Mn5Sb2 in Ibam | DFT-r2SCAN | Sb local moment: -0.04 μ_B
Ba3AmRu2O9 in P63/mmc | DFT-r2SCAN | Am local moment: 4.92 μ_B | Ru local moment: -1.25 μ_B
Hf3Co8Zn in R3m | DFT-r2SCAN | Zn local moment: -0.03 μ_B
YbZr(PO4)2 in C2 | DFT-r2SCAN | Zr local moment: 0.14 μ_B